Simulation summary

Compound & Space group & System & Functional & Remark & Result \\
\hline
Zn2AlO2N & Cmc21 & C on O's site & r²SCAN with HSE06 band edges & further charges may be stable & charge-state transition level (4+/3+) referenced to the VBM 1.09 eV; charge-state transition level (4+/3+) under the CBM 2.22 eV; charge-state transition level (3+/0) referenced to the VBM 1.41 eV; charge-state transition level (3+/0) under the CBM 1.90 eV; charge-state transition level (0/−) referenced to the VBM 2.26 eV; charge-state transition level (0/−) under the CBM 1.05 eV \\
Zn$_{3}$MoO$_{6}$ & R3 & - & HSE06 hybrid DFT & - & theoretical bandgap energy 3.23 eV \\